Calculated properties

formula  symmetry  theory  m*e (∥ layers) [m₀]  electron density-of-states effective mass [m₀]  Nc at 300 K [per cm³]  energy separation to the next conduction band of the same spin [eV]  exchange splitting between the conduction band minima of the two spin channels [eV]  hole effective mass [m₀]
VHCl₄  C2/c, #15  r²SCAN+U+rVV10  9.0  10  7.9e+20  0.00  1.23  3.7